Computed values

## Sc4Te5S (C2/m), temperature: 600 K
r²SCAN+rVV10 results
cubic-to-harmonic force ratio in percent at classical thermal displacements: 28
100 × τ_4ph⁻¹/τ_total⁻¹ for heat-carrying modes: 13
coherence contribution to lattice thermal conductivity in percent: 13